First-principles data

Formula	Space group	Case	Method	r²SCAN adsorption energy of Cl [eV]
Mg3In3Bi	Cmmm	(010) surface, slab: large	r²SCAN	-0.98